DFT results

V4O5(PO4)2 (P1) | derived from the RPA on the spins' coupling (on r2SCAN+U's orbitals) (remark: too small to rank the orders) | RPA stabilisation of the most favourable antiparallel state with respect to the ferromagnet -0.5 meV per magnetic atom
MoAl$_{2}$O$_{6}$(100) slab (P4$_{2}$/mnm), top layer 3 O, then Al$_{2}$Mo | r²SCAN | γ$_{surf}$ 1.27 J/m²
In$_{2}$IrSm (Cmcm) | r²SCAN | N(E$_{F}$) 0.58 per eV per atom
C24H18N6 (P-1), at 1 GPa | HSE06+D3 | longest H–neighbour distance in the first coordination sphere 1.092 angstrom | relative volume change -7.935 %
Ga3AlP4 (P-43m) | r²SCAN | explicit (electron-phonon) part of the temperature derivative of the energy gap at 300 K -0.32 meV/K | fixed-lattice el-ph contribution to ΔE$_{g}$(ZPR) -75 meV | constant-volume vibrational band-gap renormalisation at 300 K -135 meV
vuagnatite (CaAlSiO$_{5}$H) | HSE06 | ε$_{∞}$ 2.93 | index of refraction 1.71 | birefringence Δn 0.022 | reflectivity below the band gap 0.069 | electronic polarisability 7.98 Å³ per formula unit
Ni$_{3}$IrTi$_{4}$ (R$\bar{3}$m) | optB88-vdW | electronic density of states near the Fermi level (within about 0.2 eV) 1.271 states/eV per atom
VSc$_{2}$MnO$_{6}$ (P1), at a temperature of 600 K | r2SCAN+U | frequency at 50% cumulative lattice thermal conductivity 74 cm⁻¹ | frequency at 90% cumulative lattice thermal conductivity 196 cm⁻¹